{"compound": "Na₂PdF₄", "space_group": "P2₁/c, monoclinic", "method": "r2SCAN", "cell volume (14 atoms) [Å³]": 187.7, "volume per atom [Å³]": 13.41}
{"compound": "CePt5Si", "space_group": "P4/mmm", "method": "r2SCAN", "cell volume (7 atoms) [Å³]": 117.9, "volume per atom [Å³]": 16.84}
{"compound": "InAu₂AsS₄", "space_group": "P1, triclinic", "method": "PBEsol", "cell volume (8 atoms) [Å³]": 190.5}
{"compound": "SrLi", "space_group": "Pm-3m, cubic", "method": "PBE", "unit cell volume [Å³]": 76.11, "number of formula units Z": 1}
{"compound": "CaScCu2Al2", "space_group": "P-3m1", "method": "LDA", "conventional cell volume (6 atoms) [Å³]": 108.4}
{"compound": "HgZnSe2", "space_group": "P3m1", "method": "PET-OMAD-S (machine-learned potential)", "unit cell volume (4 atoms) [Å³]": 101.7, "volume per atom [Å³]": 25.43}
{"compound": "TiCoNiAl", "space_group": "Pmmm", "method": "EAM (force field)", "conventional cell volume [Å³]": 55.55, "number of formula units Z": 1}
{"compound": "Li3NbO4", "space_group": "Pmn21", "method": "r2SCAN", "volume of the unit cell [Å³]": 178.4, "number of formula units Z": 2}
{"compound": "Cd₄PbS₄Se", "space_group": "R3m, rhombohedral", "method": "HSE06", "conventional cell volume (hexagonal axes) [Å³]": 839.4, "number of formula units Z": 3}
{"compound": "Sn2Si3", "space_group": "Imm2", "method": "GFN1-xTB (tight binding)", "unit cell volume [Å³]": 517.2, "number of formula units Z": 4, "volume per atom [Å³]": 25.86}
{"compound": "Zr2C", "space_group": "P-3m1", "method": "AM05", "unit cell volume [Å³]": 50.77, "number of atoms in the cell": 3}
{"compound": "hexagonal close-packed Al", "method": "PET-MAD-S 1.6 (machine-learned potential)", "volume of the conventional unit cell [Å³]": 32.01, "number of atoms in the cell": 2}